First-principles data

Formula & Space group & Method & Result \\
\hline
La2Pd3Zn6 & No. 189 & DFT-r2SCAN & interband contribution to ε2 at 3 eV 9.2; interband contribution to ε2 at 5 eV 4.7 \\
Bi4Pd6O19 & No. 197 & DFT-r2SCAN & interband contribution to ε2 at 0.5 eV 6.4; interband contribution to ε2 at 0.75 eV 5.9; interband contribution to ε2 at 1 eV 5.6; interband contribution to ε2 at 1.25 eV 2.7; interband contribution to ε2 at 1.5 eV 1.6; interband contribution to ε2 at 2 eV 4.8 \\